Mg2Pt [I4/mcm] by r²SCAN → volume of the unit cell 225.0 Å³, number of atoms in the cell 12
A15 Mo3Al [Pm-3n] by GGA-PBE → cell volume V 122.5 Å³, number of formula units Z 2, volume per atom 15.31 Å³